At the HSEsol level, Tl2AgI3 in R-3 shows a magnetic moment per formula unit of 0.00 μB.